1. trigonal KCdPuBr6 (#163): r2SCAN+U band centre from the valence band top (filled shells, Pu 5f) -0.58 eV, electrons per atom (filled shells, Br 4p) 5.5, band centre from the valence band top (filled shells, Br 4p) -1.95 eV
2. SrxPb1−xTiO3 (x = 0.5)/NaSbO3 interface, strained to CaTiO3 (001): a dielectric-dependent hybrid + spin-orbit coupling hole barrier from the first layer into the second 2.51 eV, calculated first layer's gap 2.27 eV, calculated second layer's gap 3.93 eV
3. tetragonal ordered Sn0.25Ge0.75 (#122): DFT-PBEsol calculated band gap 0.00 eV
4. BaAg2SiO3Se (Cmm2): revPBE0 calculated smallest direct gap 2.443 eV
5. monoclinic KInGaAlS4 (#15), gap: HSE06, wavelength: 193, period: 100, width: 30, height: 150: Meep, on r2SCAN with the gap of HSE06 wire-grid extinction ratio at 193 nm 34.5 dB, wire-grid transmittance at 193 nm 26 %
6. monoclinic Hf2N2O (#12): DFT-r2SCAN lowest optical phonon at the zone centre (negative if imaginary) 98.27 cm⁻¹
7. orthorhombic TiCu3 (#59): DFT-r2SCAN phonon energy below which half of the resistivity at 77 K lies 14 meV
8. Fd-3m Ge(110) on Cmme Pb2OClF(010), fit 2: r2SCAN+rVV10 work of separation 0.570 J/m², shortest distance across 2.38 Å, interface dipole -0.198 eV
9. monoclinic ordered MnI2.5Br0.5 (#6): DFT-HSE06 calculated band gap 0.23 eV
10. orthorhombic Ca2Pd2Ge (#43): r2SCAN + spin-orbit coupling (remark: The undoped crystal's own electrons and holes change the coefficient by 10 μV/K or more up to 10²⁰ per cm³ at 300 K, up to 10²¹ at 600 K and up to 10²¹ at 900 K, and the second set's often at heavier doping and lower temperature too. Those values, of which some even have their sign reversed, hang on the overlap, and on giving electrons and holes the same relaxation time. HSE06 gives these bands no gap) undoped conductivity over relaxation time (300 K) 67 ×10¹⁸ per Ω m s, undoped conductivity over relaxation time (600 K) 74 ×10¹⁸ per Ω m s, undoped conductivity over relaxation time (900 K) 83 ×10¹⁸ per Ω m s
11. cotunnite-type CaH2, vacant H site, 4c site (0.36, 0.25, 0.43): r2SCAN with HSE06 band edges (remark: further charges may be stable) unpaired electrons (charge +1) 0.00, unpaired electrons (charge 0) 1, unpaired electrons (charge -1) 0.00
12. trigonal Li2PdC2 (#164): DFT-HSE06 calculated band gap 0.50 eV
13. orthorhombic Cu3VTe2Se2 (#35): DFT-r2SCAN rms displacement along one axis at 0 K (Cu) 0.049 Å, rms displacement along one axis at 0 K (V) 0.040 Å, rms displacement along one axis at 0 K (Te) 0.039 Å, rms displacement along one axis at 0 K (Se) 0.042 Å
14. monoclinic B8N2AsP3Sb2 (#5): DFT-PBEsol calculated band gap 1.01 eV
15. tetragonal ThCo (#141): DFT-r2SCAN bulk modulus 103 GPa
16. orthorhombic Ir4Pt (#71): DFT-r2SCAN electrons per atom (filled shells, Ir 5d) 7.8, band centre from the Fermi level (filled shells, Ir 5d) -3.87 eV, electrons per atom (filled shells, Pt 5d) 8.8, band centre from the Fermi level (filled shells, Pt 5d) -4.30 eV